When C13H8AgF3N2O3S2 (space group P-1) is calculated with r²SCAN+rVV10 with HSE06 band edges (remark: only lower bounds), the n type limit below conduction band is 1.39 eV.